compound; symmetry; theory; result
Ra2Ba2Hg; Immm; r2SCAN+rVV10; "unit-cell volume 543.8 Å³; number of formula units Z 2"
NaBeF3; P21; r2SCAN+rVV10; "volume of the unit cell (Z = 2) 114.8 Å³; volume per atom 11.48 Å³"
elpasolite Cs2NaScF6; -; r2SCAN0; "volume of the unit cell 678.8 Å³; number of formula units Z 4; volume per atom 16.97 Å³"
KRbCu2Cl3Br3; Cm; DFT-PBEsol; "unit cell volume 513.1 Å³; number of atoms in the cell 20"
SrIr4B4; P4_2/n; DFT (r2SCAN); "unit cell volume 234.4 Å³; number of atoms in the cell 18; volume per atom 13.02 Å³"
K2Cd2SnTe4; C2/m; r2SCAN+rVV10; "conventional cell volume 615.8 Å³; number of atoms in the cell 18; volume per atom 34.21 Å³"
EuBrCl; Pnma; DFT-PBE; "volume of the conventional unit cell 329.4 Å³; number of atoms in the cell 12; volume per atom 27.45 Å³"
hcp tantalum; P6_3/mmc; MS2; "volume of the conventional unit cell (2 atoms) 36.15 Å³; volume per atom 18.08 Å³"
LuY2N3; P-3m1; MACE-MPA-0 (machine-learned potential); "conventional cell volume 86.28 Å³; number of formula units Z 1"
C40 CrSi2; P6222; vdW-DF2; "volume of the unit cell 112.6 Å³; number of formula units Z 3"
MgCdCuInSe4; Cm; hybrid DFT (HSE06); "unit-cell volume (16 atoms) 421.2 Å³; volume per atom 26.32 Å³"
WMoGeSi3; P4mm; MACE-MPA-0 (machine-learned potential); "unit-cell volume 83.41 Å³; number of formula units Z 1"